DFT results

We ran r²SCAN+rVV10 shifted to the HSE06 gap on C8H8OS2 (space group P21) and found that its direct absorption edge (α = 1 μm⁻¹) is 4.84 eV, its calculated optical absorption onset relative to E_g is 0.33 eV, its direct absorption edge (α = 10 μm⁻¹) is 4.89 eV, its α at 589 nm (direct transitions only) is 0.00 per μm and its limiting efficiency of a 0.5-micrometre-thick solar cell based on the direct absorption spectrum is 0.0 %.